half-Heusler PdScSb; r2SCAN; maximum e33 over all directions: 0.18 C/m²; highest longitudinal piezoelectric charge constant d: 1.5 pC/N; maximum piezoelectric strain constant in shear: 2.6 pC/N; absolute hydrostatic piezoelectric constant dh: 0.0 pC/N; maximum g33 over all directions: 8.6 mV m/N; maximum thickness-mode electromechanical coupling coefficient k_t²: 0.1 %
PbPdNd2 (space group Amm2, no. 38); r2SCAN; volume: 27.5 Å³ per atom
ZnCuCaGe2 (space group I-4m2, no. 119); r2SCAN; R(450 nm): 48 %; R(550 nm): 43 %; R(633 nm): 43 %; R(650 nm): 43 %
La3SiBr3 (space group I4132); r2SCAN+rVV10; bromine electric field gradient (EFG) asymmetry parameter: 0.11; Br quadrupolar coupling magnitude: 31.4 MHz; Br NQR frequency ν_NQR (highest line): 15.8 MHz
AgCa (space group Pm-3m, no. 221); HSE06; calculated energy band gap: 0.00 eV
Fm-3m Li3Sb(100) on Fm-3m RbI(100); r2SCAN+rVV10; ideal work of separation: 0.366 J/m2; closest atomic contact across the interface: 2.72 Å; potential step due to the interface dipole: 0.464 eV
Mo3S4 (space group R-3, no. 148); r2SCAN; ħω_p: 1.67 eV; square root of the mean-square Fermi velocity: 1.88 ×10⁵ m/s; electrical resistivity times electron MFP: 36.9 ×10⁻¹⁶ Ω m²; plasma frequency along the direction where it is lowest: 1.63 eV; plasma frequency along the direction where it is highest: 1.69 eV; resistivity–mean free path product along the best axis: 33.5 ×10⁻¹⁶ Ω m²
aluminium metaborate (space group C2/m, no. 12); G0W0 from r2SCAN; one-shot GW band gap: 8.86 eV